{"formula": "Re₇Fe", "sg": "Fm3̄m", "case": "lattice parameters set to Mn₇Fe values", "xc": "PBEsol", "highest spin magnetic moment among all atomic sites [Bohr magnetons]": 0.000, "VRH Poisson's ratio": 0.339, "longitudinal sound velocity vl (polycrystalline) [km s⁻¹]": 8.231, "aggregate shear-wave velocity VS [km s⁻¹]": 4.058, "Debye temperature (elastic) [K]": 623.8}
{"formula": "Ti₂InN", "sg": "P6₃/mmc", "xc": "phonons alone in r2SCAN, at 300 K", "electron λ_mfp (300 K, r2SCAN, any SOC correction applied) [nm]": 6.5, "r2SCAN electron-phonon resistivity at room temperature, SOC-corrected where applicable [μΩ cm]": 33.76}